Calculated properties

tetragonal ScBiTe [P4/nmm, No. 129] was studied in DFT-LDA, where its unit-cell volume equals 154.3 Å³ and its number of formula units Z equals 2.
rhombohedral Bi₆WO₁₂ [R3̄, No. 148] was studied in HSE06 hybrid DFT, where its unit-cell volume (hexagonal axes) equals 895.5 Å³ and its number of atoms in the cell equals 57.